Crystal & Space group & Case & Method & Unpaired electrons (charge +1) & Unpaired electrons (charge 0) & Unpaired electrons (charge -1) \\
\hline
BaCu$_2$GeS$_4$ & P3$_1$21 & Ge$_\text{Cu}$ center & r²SCAN with HSE06 band edges & 0.00 & 1 & 0.00 \\